DFT results

With HSE06+BSE, we obtain for rocksalt SrO (#225) an Eb (lowest direct exciton) of 0.432 eV, a lowest bright exciton energy of 4.444 eV and a n_BSE(589 nm) of 2.070. Experiment gives it a refractive index of 1.87 (average index).
With HSE06+BSE, we obtain for monoclinic LiSc2TaO6 (#14) an Eb (lowest direct exciton) of 0.657 eV, a lowest bright exciton energy of 5.066 eV and a n_BSE(589 nm) of 2.208.
Calculations on monoclinic YLuCl2Br4 (#5) with HSE06+BSE (remark: doubtful) yield an Eb (lowest direct exciton) of 1.391 eV, a lowest bright exciton energy of 4.207 eV and a n_BSE(589 nm) of 1.917.
With HSE06+BSE, we obtain for fcc Ar (#225) (+1.6% (111) biaxial strain) an Eb (lowest direct exciton) of 2.505 eV, a lowest bright exciton energy of 7.652 eV and a n_BSE(589 nm) of 1.389. Experimentally, unstrained Ar (fcc, Fm-3m) has an exciton binding energy of 2.36 eV (Wannier series Rydberg, fitted for n >= 2). Experimentally, unstrained Ar (solid, Fm-3m) has a refractive index of 1.29 (20 K).
With HSE06+BSE, we obtain for beta-HgI2 an Eb (lowest direct exciton) of 0.802 eV, a lowest bright exciton energy of 2.813 eV and a n_BSE(589 nm) of 2.419. Experiment gives HgI2 (P42/nmc) a refractive index of 2.5 (at 589 nm). Experiment gives HgI2 (phase not stated) an exciton binding energy of 0.029 eV (single crystal, 4.2 K, E perpendicular to c, exciton absorption series).
Calculations on delafossite AgAlO2 (#166) (uniaxial [11-20] strain of +0.75%) with HSE06+BSE yield an Eb (lowest direct exciton) of 0.413 eV, a lowest bright exciton energy of 3.919 eV, a threshold energy for strong absorption (10 per micrometer) of 3.695 eV, a reflectance at 589 nm of 17.87 % and a refractive index at a wavelength of 589 nm of 2.465.
With HSE06+BSE, we obtain for monoclinic PbNb2O6 (#12) an Eb (lowest direct exciton) of 0.466 eV, a lowest bright exciton energy of 3.533 eV and a n_BSE(589 nm) of 2.312. Experimentally, PbNb2O6 (changbaiite (trigonal), R3m) has a refractive index of 2.485 (at 589 nm, along c).
With G0W0+BSE, we obtain for tetragonal RbK2ReO4 (#82) (P = 5 GPa) an Eb (lowest direct exciton) of 2.678 eV and a lowest bright exciton energy of 4.323 eV.
Calculations on CuInC4N4 (P-43m) with HSE06+BSE yield an Eb (lowest direct exciton) of 1.774 eV, a lowest bright exciton energy of 3.023 eV and a n_BSE(589 nm) of 1.834.
Calculations on monoclinic KLa2NbO6 (#12) (+2% (001) biaxial strain) with HSE06+BSE (remark: doubtful) yield an Eb (lowest direct exciton) of 0.900 eV, a lowest bright exciton energy of 4.504 eV and a n_BSE(589 nm) of 2.070.
Calculations on isokite (CaMgPO4F) ([100]–[010] shear strain: +3.38%) with HSE06+BSE yield an Eb (lowest direct exciton) of 1.031 eV and a n_BSE(589 nm) of 1.700. When unstrained CaMgPO4F (isokite, C2/c) is measured, the refractive index is 1.594 (at 589 nm, monoclinic).
With HSE06+BSE, we obtain for a (010)-oriented orthorhombic Ca2ZrO4 surface (#55) (film 4.9 angstroms in thickness) an Eb (lowest direct exciton) of 1.586 eV and a lowest bright exciton energy of 3.197 eV.
With HSE06+BSE, we obtain for tetragonal InPS4 (#82) an Eb (lowest direct exciton) of 0.352 eV and a n_BSE(589 nm) of 2.566. Measurements on it find a refractive index of 2.3784 (at 577 nm, in the basal plane).
Calculations on cubic Rb2MgCdF6 (#225) (+0.75% (001) biaxial strain) with HSE06+BSE yield an Eb (lowest direct exciton) of 1.661 eV, a lowest bright exciton energy of 6.145 eV and a n_BSE(589 nm) of 1.555.
Calculations on scheelite-type BaMoO4 (#88) with HSE06+BSE yield an Eb (lowest direct exciton) of 2.012 eV, a lowest bright exciton energy of 3.906 eV and a n_BSE(589 nm) of 1.982.
Calculations on r-BN (P = 4.5 GPa) with HSE06+BSE yield an Eb (lowest direct exciton) of 0.726 eV, a lowest bright exciton energy of 5.337 eV and a n_BSE(589 nm) of 2.249. Measurements on BN (hexagonal, P63/mmc) at ambient pressure find an exciton binding energy of 130 meV. Measurements on BN (zincblende, F-43m) at ambient pressure find a refractive index of 2.1 (300 K).
With HSE06+BSE, we obtain for cubic Rb2LiGaF6 (#225) an Eb (lowest direct exciton) of 2.060 eV, a lowest bright exciton energy of 7.266 eV and a n_BSE(589 nm) of 1.550.
Calculations on SiO2 (P212121) (+1% biaxial strain in the (001) plane) with HSE06+BSE yield an Eb (lowest direct exciton) of 1.317 eV and a n_BSE(589 nm) of 1.542. Measurements on unstrained SiO2 (quartz, P3121) find a refractive index of 1.54 (at 633 nm). Measurements on unstrained SiO2 (α-quartz, P3121) find an exciton binding energy of 0.6 eV (single crystal, approximate, absorption edge minus first exciton peak).
Calculations on orthorhombic SiH3Br (#36) (P = 2 GPa) with evGW+BSE yield an Eb (lowest direct exciton) of 1.015 eV, a lowest bright exciton energy of 7.132 eV and a n_BSE(589 nm) of 1.786.
Calculations on orthorhombic SrHfO3 (#63) ((001)-plane biaxial strain: +3%, cell clamped out of plane) with HSE06+BSE yield an Eb (lowest direct exciton) of 0.464 eV and a n_BSE(589 nm) of 2.098.
With HSE06+BSE, we obtain for hexagonal K2HfH6 (#189) ((0001)-plane biaxial strain: +1.5%, cell clamped out of plane) an Eb (lowest direct exciton) of 1.081 eV, a lowest bright exciton energy of 4.136 eV and a n_BSE(589 nm) of 2.158.
With HSE06+BSE, we obtain for HfZrO4 (#11) (in the HfTiO4 lattice) an Eb (lowest direct exciton) of 1.033 eV, a lowest bright exciton energy of 5.378 eV and a n_BSE(589 nm) of 1.921.
With HSE06+BSE, we obtain for rhombohedral Rb3CrO3F3 (#146) (in the Rb3MoO3F3 lattice) an Eb (lowest direct exciton) of 3.900 eV and a lowest bright exciton energy of 2.629 eV.
With HSE06+BSE, we obtain for fergusonite LaNbO4 (C2/c) (+2.4% biaxial strain in the (001) plane) (remark: doubtful) an Eb (lowest direct exciton) of 0.870 eV, a lowest bright exciton energy of 5.085 eV and a n_BSE(589 nm) of 2.164. Measurements on unstrained LaNbO4 (fergusonite, C2/c) find a refractive index of 2.077 (single crystal, least principal value).